First-principles data

| compound | symmetry | system | method | remark | result |
|---|---|---|---|---|---|
| HfZr2Pd4Sb4 | I-42m | - | DFT-r2SCAN | - | electron density of states mass 0.41 m_e; effective density of conduction states at 300 K 6.5e+18 per cm³; distance to the next conduction band 0.07 eV; hole mass 0.60 m_e; hole density of states mass 1.4 m_e; effective density of valence states at 300 K 4.4e+19 per cm³ |
| I4mm BaSrTi2O6(100) [perovskite (110)] deposited on F-43m InSb(110) | - | - | r2SCAN+rVV10 | - | work of separation 0.63 J/m²; shortest distance across 2.17 Å; interface dipole -0.90 eV |
| Mo2Al13 | P-1 | - | DFT-r2SCAN | - | formation energy -0.10 eV/atom |
| Ca2MnZrO6 | P21/c | at 300 K | r2SCAN+U | - | cubic forces at classical thermal displacements percent of harmonic 14; four phonon percent of heat carrying phonons scattering 9; tunnelling percent of conductivity 10 |
| InGa2AlP4 | Amm2 | - | PET-OMat-S (machine-learned potential) | - | volume 22.2 Å³/atom |
| RbPbIrH6 | F-43m | - | r2SCAN+rVV10 | - | calculated band gap 2.46 eV |
| Mo2InGaO8 | Imm2 | +3% shear strain between [001] and [010] | DFT-r2SCAN | - | density of states within about 0.4 eV of the Fermi level 0.236 states/eV per atom; spin polarisation near the Fermi level 79.60 %; largest spin moment on one atom 1.231 μB; energy relative to the unstrained cell 3.415 meV/atom; shear stress 3.218 GPa |
| Tl2Ga2AlN5 | R3m | - | DFT-PBEsol | - | calculated band gap 0.00 eV |
| F-43m AlSb(110) deposited on P-4m2 Ga2AsP(112) [zincblende (110)] | - | - | r2SCAN+rVV10 with HSE06 band edges | - | valence offset (film less substrate) 0.10 eV; conduction offset (film less substrate) -0.11 eV |
| BeZn3Te4 | P-43m | - | DFT-r2SCAN | - | static dielectric constant 10.0 |
| NbRh/α-Ga2O3(0001) contact | - | - | r2SCAN with HSE06 band edges | this method failed its lab check | electron barrier 0.83 eV; hole barrier 3.79 eV |
| GaSb/Zn0.625Mg0.375Se0.1875Te0.8125 heterostructure, strained to GaSb (110) | - | - | HSE06 + SOC | - | hole barrier from the first layer into the second 1.153 eV; calculated first layer's gap 0.593 eV; calculated second layer's gap 2.147 eV |